Simulation summary

r2SCAN gives Sm3RbF10 (space group No. 225) (remark: 4f levels left out) an E_hull of 0.0 meV atom⁻¹ and a theoretical density of 5.77 g/cc.
r2SCAN+rVV10 gives SnSr2I6 (space group No. 12) an E_hull of 12 meV atom⁻¹, a cohesive energy (E_coh) of 3.24 eV/atom, a theoretical density of 4.43 g/cc and an E_form (SOC) of -1.439 eV/atom.
Experiment gives CaHfO3 (Pnma) a formation enthalpy of -433 kcal/mol (298 K). r2SCAN predicts that CaHfO3 (space group R-3) has an E_hull of 31 meV atom⁻¹, a cohesive energy (E_coh) of 7.02 eV/atom, a theoretical density of 6.56 g/cc and an E_form (SOC) of -3.621 eV/atom.
As measured, K2NaRhF6 (Fm-3m) has a density of 3.57 g/cm³ (elpasolite, powder). r2SCAN predicts that K2NaRhF6 (space group Fm-3m) has an E_hull of 0.0 meV atom⁻¹, a cohesive energy (E_coh) of 4.00 eV/atom and a theoretical density of 3.66 g/cc.